Task: estimate the HSE06+BSE result for SrNiF₆ in R3̄m (at 8 GPa).
Answer: energy of the lowest bright exciton 3.019 eV